Q: What does DFT (r2SCAN) give for NbTi5O12 [#12]?
A: The bulk modulus is 226 GPa.